Computed values

| Compound | Space group | Theory | Result |
|---|---|---|---|
| La2FeCo3 | Cm, no. 8 | r²SCAN | unit cell volume (12 atoms) 205.6 Å³ |
| Cu2TiO3 | Pccm, no. 49 | r²SCAN | unit cell volume 351.8 Å³; number of atoms in the cell 24 |